Calculated properties

HgZnSe2 in No. 31, at T = 300 K by r²SCAN+rVV10 => κ-weighted median phonon group velocity for transport along the least conductive direction 0.96 km/s, τ_median of heat carriers along the axis of smallest κ 4.1 ps
NbCoPt2 in P4/mmm by r2SCAN => absorptive part of the interband relative permittivity at 3 eV 28, absorptive part of the interband relative permittivity at 5 eV 9.8
ThCr2Ge2 in No. 139, double counting: fixed, bands: r2scan, kelvin: 600 by r²SCAN+DMFT at 600 K with a fixed double counting => smaller of the magnetic-ion shares of the valence and conduction band edge states in DMFT, taken as 0 when no gap exists or a wide band sets it 0.00 %
C16H14Ag2CuN6 in No. 15 by HSE06 => theoretical E_g (direct) 2.98 eV
Cs2Ag2ZrTe4 in No. 21, at T = 300 K by r²SCAN+rVV10 => frequency ω at which the normalized cumulative κ_L reaches 50% 24 cm^-1, frequency ω at which the normalized cumulative κ_L reaches 90% 51 cm^-1
potassium tetraperoxoniobate in No. 121 by r²SCAN + spin-orbit coupling => energy separation of the spin-split valence bands 0.00 meV, spin-orbit-induced spin splitting in the conduction band 0.00 meV
Y2Mo2O7 pyrochlore by r2SCAN => magnetization M 0.36 Bohr magnetons per atom
NaAcSbH in No. 187, +2% strain applied along the [0001] axis by WC => theoretical lowest direct bandgap 0.878 eV
Ca5In2P6 in No. 55, at T = 300 K by r2SCAN => median mean free path of heat carriers 33 nm, median velocity of the phonons responsible for heat conduction 2.9 km/s, median lifetime of heat-carrying phonons 9.6 ps
V3PtC in No. 221 by r2SCAN => σ_abs/V for a small spherical nanoparticle in water at λ = 400–700 nm 11 μm²/μm³, σ_abs/V for a small spherical nanoparticle in water at λ = 700–1350 nm 3.6 μm²/μm³
Ti3Ga2N in P4132, P substituting for N, 1 in 4 by LDA (remark: doubtful: it includes the strain energy of another functional's geometry) => energy of substitution 2.49 eV
Cs2KMoCl6 in No. 225 by r²SCAN+U+rVV10 shifted to the HSE06 gap => direct absorption onset at α = 10 μm⁻¹ 5.29 eV, α at 589 nm (direct transitions only) 0.00 per μm, ideal solar cell efficiency for a 0.5 μm thick absorber with direct absorption only 0.0 %
InPS4 in I-4, Mg on In's site by r²SCAN with HSE06 band edges => emission FWHM at room temperature for electron capture in charge state 0 0.51 eV
LaGaTe2 in P21/m, at 300 K by r²SCAN+rVV10 => cubic anharmonic force as a percentage of the harmonic force at classical thermal displacements 19, four-phonon percentage of the total scattering rate of heat-carrying phonons 21, 100 × κ_C/(κ_P + κ_C) 15
Cu2NiF5 in No. 63 by r²SCAN+U => single-axis rms displacement u_rms (Cu, 298 K) 0.120 angstrom, single-axis rms displacement u_rms (Ni, 298 K) 0.102 angstrom, single-axis rms displacement u_rms (F, 298 K) 0.137 angstrom
K2PdF3Cl in No. 38 by r²SCAN+D3(BJ)-ATM => static dielectric constant ε_0 5.1
PbTe2 in No. 205 by r²SCAN+rVV10 => NN Te–Te separation 2.76 angstrom, Pb–Te nearest-neighbor distance 3.25 angstrom
SrSn4Se8 in No. 166, at T = 300 K by r²SCAN+rVV10 => cubic anharmonic force as a percentage of the harmonic force at classical thermal displacements 23, four-phonon percentage of the total scattering rate of heat-carrying phonons 6, 100 × κ_C/(κ_P + κ_C) 16
C14H14O2Se2 in No. 2 by r²SCAN+rVV10 => theoretical E_g (direct) 2.59 eV
Nb5Co in No. 65 by r2SCAN => absorptive part of the interband relative permittivity at 0.5 eV 114, absorptive part of the interband relative permittivity at 0.75 eV 65, absorptive part of the interband relative permittivity at 1 eV 50, absorptive part of the interband relative permittivity at 1.25 eV 39, absorptive part of the interband relative permittivity at 1.5 eV 35, absorptive part of the interband relative permittivity at 2 eV 29
FrSc(SeO4)2 in No. 147, Cl_O, 2d position, fractional coordinates 1/3, 2/3, 0.13 by r²SCAN with HSE06 band edges => no. of unpaired e⁻ (charge +1) 0.00, no. of unpaired e⁻ (charge 0) 1, no. of unpaired e⁻ (charge -1) 0.00
Zr5Rh3 in P63/mcm by r2SCAN => electron-phonon coupling parameter λ_ep 1.24, percentage of the electron-phonon coupling constant λ from the three lowest branches 38 %, critical temperature for superconductivity 7.6 K, anisotropic superconducting transition temperature 7.9 K, McMillan T_c 7.5 K, Allen–Dynes T_c 8.2 K
FePtCuNi2 in No. 8, R3m chemical order, 40% hetero-pairs by r2SCAN => magnetization M 0.89 Bohr magnetons per atom
PbPuRuO6 in No. 163 by r2SCAN => size of the spin moment per plutonium atom with spin-orbit interaction included 2.55 μ_B, size of the spin moment per ruthenium atom with spin-orbit interaction included 1.44 μ_B, size of the spin moment per oxygen atom with spin-orbit interaction included 0.15 μ_B